DFT results

AgBi2SbS6 (R3) by r2SCAN+rVV10 -> energy above the convex hull 69 meV/atom, atomisation energy per atom 3.22 eV/atom, crystal density 5.77 g/cc, DFT+SOC formation energy -0.196 eV/atom
cubic TaCu4Au (#216) by DFT (r2SCAN) -> ΔE_f -0.02 eV/atom
tetragonal SrLaGaO4 (#107), zirconium dopant on a lanthanum site by r2SCAN with HSE06 band edges (remark: further charges may be stable) -> zero-phonon energy for hole capture at a centre of charge 0 4.23 eV, relaxation energy for hole capture in charge state 0 1.27 eV, mean phonon energy E_ph for capture of a hole by the 0 charge state 44 meV, classical barrier ΔE_b for non-radiative hole capture in the 0 charge state 1.72 eV, luminescence band maximum for radiative capture of a hole by the defect with charge 0 2.95 eV, emission bandwidth at 300 K for hole capture by a center of charge 0 0.67 eV
Ag3NbSe4 (P-43m) by r2SCAN+rVV10 -> bulk-to-shear modulus ratio 2.40, longitudinal elastic wave velocity (v_l) 2.69 km/s, transverse elastic wave velocity v_t 1.39 km/s, mean sound velocity v_m 1.56 km/s, Debye temp. 151 K, minimum lattice thermal conductivity κ_min 0.32 W/m·K
monoclinic Hf3CS3 (#11) by r2SCAN+rVV10, from the Fermi surface -> ⟨ω_p⟩ 2.43 eV
alpha-AgSbS2 (C2/c), Te on Sb's site, in the growth that favours it most by r2SCAN with HSE06 band edges -> midgap formation energy 0.60 eV
hexagonal Ti2PdAgAl2 (#187) by DFT (PBEsol) -> crystal density 6.486 g/cc, mean nearest-neighbour distance 2.597 Å, a 4.440 Å, lattice parameter c 5.460 Å, average distance from the Pd site to its 11 nearest neighbors 2.771 Å
monoclinic Cs2CmCl8 (#12) by r2SCAN+rVV10 -> computed insulating-spin bandgap 3.28 eV
orthorhombic Tb2Ru3Si5 (#72) by DFT (r2SCAN) -> lightness in the CIE L*a*b* color space 72, CIE a* 0.00, b* (CIELAB color) 1, colour coordinate C* (CIELAB) 1
monoclinic LuAsS2 (#8) by DFT (r2SCAN) -> lowest zone-center optical phonon frequency (negative if imaginary) 60.49 cm^-1, average high-frequency dielectric constant 6.442, orientationally averaged refractive index in the long-wavelength limit 2.538
hexagonal ScPt2Zn (#194), neutral native scandium interstitial, 32-atom cell, from the pure elements by r2SCAN+SOC (remark: doubtful: it includes the strain energy of another functional's geometry) -> E_f -1.34 eV
orthorhombic BiReO4 (#63) by DFT (r2SCAN) -> unscreened intraband plasma energy 3.69 eV, minimum Drude plasma frequency over polarization directions 0.63 eV, ħω of the lowest plasmon 2.02 eV, extent of the optically clear region above the plasmon energy 0.98 eV, localized surface plasmon resonance quality factor −ε_1/ε_2 at 633 nm 0.47, absorptance averaged over the solar spectrum in the opaque limit 52 %
Zr2CoH5 (P4/ncc) by DFT (r2SCAN) -> unscreened intraband plasma energy 2.84 eV, minimum Drude plasma frequency over polarization directions 2.67 eV, ħω of the lowest plasmon 19.47 eV, absorptance averaged over the solar spectrum in the opaque limit 49 %, VLT (10 nm film) 25 %, width of the hyperbolic frequency range 0.00 eV
orthorhombic NiCu4Sn (#59) by DFT (r2SCAN) -> small-sphere absorption in water over the 400–700 nm range 21 μm²/μm³, small-sphere absorption in water over the 700–1350 nm range 4.7 μm²/μm³
monoclinic TeSe4 (#9) by r2SCAN+rVV10 shifted to the HSE06 gap -> computed absorption onset relative to the band gap 0.08 eV, direct absorption edge (α = 10 μm⁻¹) 1.73 eV, coefficient of direct absorption for 589 nm light 29 per μm, η_max of an ideal 0.5 μm thick solar cell (direct transitions only) 30.4 %
orthorhombic KCuNiF6 (#46) by r2SCAN+U -> electron band mass 4.80 mₑ